monoclinic Tl₂Ag₂S₃Se (C2) by PET-MAD-S 1.6 (machine-learned potential) -> conventional cell volume 422.9 Å³, number of atoms in the cell 16, volume per atom 26.43 Å³
hexagonal Ni₁₁Y₃B₄ (P6/mmm) by r2SCAN -> conventional cell volume 211.7 Å³, number of formula units Z 1, volume per atom 11.76 Å³
hexagonal NbFrTe₃ (P6₃mc) by r²SCAN+rVV10 -> conventional cell volume 365.7 Å³, number of formula units Z 2
Na2SnF6 (P-31m) by MS-B86bl -> conventional cell volume (9 atoms) 132.1 Å³
PNCl2 (Pna21) by rev-vdW-DF2 -> conventional cell volume 359.8 Å³, number of atoms in the cell 16, volume per atom 22.49 Å³
TlScO2 (R-3m) by r2SCAN -> conventional cell volume (hexagonal axes, Z = 3) 175.1 Å³
cubic PdTa₃ (Pm3̄n) by r²SCAN+rVV10 -> conventional cell volume 136.5 Å³, number of atoms in the cell 8
trigonal PtK₂F₆ (P3̄m1) by SevenNet-0 (machine-learned potential) -> conventional cell volume (9 atoms) 142.7 Å³
orthorhombic Ga₈Pd₃Ca₃ (Immm) by r2SCAN -> conventional cell volume (Z = 2) 520.5 Å³
Ti5VRh6 (Immm) by r2SCAN -> conventional cell volume (24 atoms) 350.2 Å³
cubic Rh₄SrAs₁₂ (Im3̄) by r2SCAN -> conventional cell volume 637.2 Å³, number of atoms in the cell 34, volume per atom 18.74 Å³
rhombohedral PtCdF₆ (R3̄) by PBEsol -> conventional cell volume (hexagonal axes) 332.6 Å³, number of formula units Z 3
orthorhombic AgF₂ (Immm) by r2SCAN -> conventional cell volume (Z = 2) 84.18 Å³
monoclinic ZnCu₂SiSeSTe₂ (Cm) by HISS -> conventional cell volume 367.7 Å³, number of formula units Z 2, volume per atom 22.98 Å³
monoclinic Zr₄I₅Br₃ (Pm) by HSEsol -> conventional cell volume 367.3 Å³, number of formula units Z 1
rhombohedral W₃Ti (R3̄m) by PBEsol -> conventional cell volume (hexagonal axes) 186.7 Å³, number of formula units Z 3, volume per atom 15.56 Å³
triclinic W₄Al₃CoY₄O₂₄ (P1) by r²SCAN+rVV10 -> conventional cell volume 392.8 Å³, number of formula units Z 1
TiMo (Cmmm) by PBE -> conventional cell volume (Z = 2) 63.80 Å³
tetragonal CuGdCaO₄ (I4mm) by MACE-MPA-0 (machine-learned potential) -> conventional cell volume (Z = 2) 170.7 Å³, volume per atom 12.19 Å³
trigonal Ga₃PAsSb (P3m1) by PBEsol -> conventional cell volume (Z = 1) 142.1 Å³
tetragonal VTiC₂ (P4/mmm) by GFN1-xTB (tight binding) -> conventional cell volume (4 atoms) 36.03 Å³
La2Au2Bi (P4/mbm) by r²SCAN+rVV10 -> conventional cell volume 271.1 Å³, number of formula units Z 2
hexagonal MoTiSe₂O₂ (P6̄m2) by PBE+D3(BJ) -> conventional cell volume 89.95 Å³, number of formula units Z 1
C14 Mn₂Sc (P6₃/mmc) by MS2 -> conventional cell volume (12 atoms) 183.5 Å³
triclinic Cd₂Ag₃CuGe₂S₂Te₆ (P1) by HSE06 -> conventional cell volume 462.6 Å³, number of atoms in the cell 16, volume per atom 28.91 Å³
tetragonal Sn₃In (I4̄2d) by HSE06 -> conventional cell volume 437.2 Å³, number of atoms in the cell 16, volume per atom 27.32 Å³
tetragonal Bi₄Ba₁₀O₃ (I4/mmm) by r²SCAN+rVV10 -> conventional cell volume 1153 Å³, number of atoms in the cell 34
tetragonal CuSiP₂ (P4̄m2) by revTPSS -> conventional cell volume (4 atoms) 70.10 Å³
rhombohedral LaBN₂ (R3̄m) by vdW-DF-C09 -> conventional cell volume (hexagonal axes, Z = 3) 199.7 Å³
Pb3Se2Br2 (R-3m) by HSE06+D3 -> conventional cell volume (hexagonal axes, Z = 3) 637.1 Å³
HfRh8Sb2 (Immm) by r2SCAN -> conventional cell volume (Z = 2) 351.8 Å³, volume per atom 15.99 Å³
cubic GaCu₄Zr (F4̄3m) by r2SCAN -> conventional cell volume 329.7 Å³, number of atoms in the cell 24